Calculated properties

We ran r²SCAN on monoclinic C<sub>4</sub>Ta<sub>2</sub>V<sub>3</sub> (space group C2/m) and found that its formation energy relative to the convex hull is 88 meV per atom, its cohesive energy of the solid is 7.30 eV atom⁻¹, its DOS at E<sub>F</sub> is 0.41 per eV per atom, its band-structure Sommerfeld coefficient γ<sub>band</sub> is 8.64 mJ/(mol K²), its ρ<sub>calc</sub> is 9.76 g/cc and its SOC-corrected formation energy is -0.594 eV atom⁻¹. We ran r²SCAN on monoclinic Ca<sub>2</sub>NbO<sub>6</sub>Ti (space group P2<sub>1</sub>/m) and found that its formation energy relative to the convex hull is 18 meV per atom, its cohesive energy of the solid is 6.50 eV atom⁻¹, its DOS at E<sub>F</sub> is 0.27 per eV per atom, its band-structure Sommerfeld coefficient γ<sub>band</sub> is 6.3 mJ/(mol K²) and its ρ<sub>calc</sub> is 4.49 g/cc.